Co3Ni (Pm-3m, cubic); EAM (force field); conventional cell volume 44.38 Å³; number of formula units Z 1
Ti8C3N2 (R-3m, rhombohedral); r2SCAN meta-GGA; conventional cell volume (hexagonal axes) 465.7 Å³; number of atoms in the cell 39
PtCs2Ge (Cmcm, orthorhombic); r²SCAN+rVV10; unit-cell volume 1563 Å³; number of formula units Z 8
PdPt (P63/mmc); r2SCAN meta-GGA; unit cell volume 121.0 Å³; number of atoms in the cell 8
Co2As (I4/mmm, tetragonal); HSEsol; unit cell volume 71.92 Å³; number of atoms in the cell 6
Al2CuSe4 (P-42m, tetragonal); DFT (PBEsol); unit-cell volume 158.7 Å³; number of atoms in the cell 7
Ni9In2Sb (P-3m1); HSEsol (remark: doubtful); cell volume 149.8 Å³; number of formula units Z 1
Hg2SeTe (Pmc21, orthorhombic); r2SCAN meta-GGA; cell volume 259.9 Å³; number of formula units Z 2
Au2MoTa5 (P-4m2, tetragonal); r²SCAN+rVV10; unit-cell volume 137.5 Å³; number of formula units Z 1
AlGaCo2 (P4/mmm, tetragonal); MACE-MPA-0 (machine-learned potential); unit cell volume 47.04 Å³; number of formula units Z 1; volume per atom 11.76 Å³
ordered Cd0.5Hg0.25Zn0.25Te (P3m1, trigonal); PET-OMAD-S (machine-learned potential); conventional cell volume 262.1 Å³; number of atoms in the cell 8; volume per atom 32.77 Å³
Zn6Se3TeS2 (P2); Stillinger-Weber (force field) (remark: doubtful: it relaxed to a cell whose proportions differ from the given one's by over 8%); volume of the conventional unit cell 257.0 Å³; number of atoms in the cell 12
ordered Sc0.5Al0.5N (C2/m, monoclinic); SevenNet-l3i5 (machine-learned potential); volume of the unit cell (16 atoms) 161.9 Å³; volume per atom 10.12 Å³
AgCuSc (I4mm, tetragonal); HISS; volume of the conventional unit cell (6 atoms) 102.4 Å³
ZnNi2Pd (P4/mmm, tetragonal); DFT (PBEsol); volume of the unit cell (4 atoms) 48.34 Å³; volume per atom 12.08 Å³
NiHfP (I41md, tetragonal); r2SCAN meta-GGA; conventional cell volume (Z = 4) 172.9 Å³; volume per atom 14.41 Å³
Al12Mo2NbTa (Pmmm, orthorhombic); PET-OMat-S (machine-learned potential); unit cell volume 249.2 Å³; number of formula units Z 1
Si5C3Ge2 (I-4m2); r2SCAN meta-GGA; conventional cell volume (20 atoms) 278.6 Å³; volume per atom 13.93 Å³
BeNaSb (P63/mmc, hexagonal); r2SCAN meta-GGA; unit cell volume (6 atoms) 138.4 Å³; volume per atom 23.07 Å³
Ge5Si3C6 (Cm, monoclinic); HSE06 hybrid DFT; volume of the unit cell 355.8 Å³; number of formula units Z 2
Zn3CuAgLu (Amm2, orthorhombic); r²SCAN+D4; unit-cell volume 194.2 Å³; number of atoms in the cell 12
VCaRbF6 (Imma, orthorhombic); r²SCAN+U; conventional cell volume (36 atoms) 563.4 Å³
Al7Ni (Fm-3m, cubic); rSCAN; unit-cell volume (32 atoms) 474.2 Å³; volume per atom 14.82 Å³
TiRhPt (Imm2); AM05; unit cell volume 86.90 Å³; number of formula units Z 2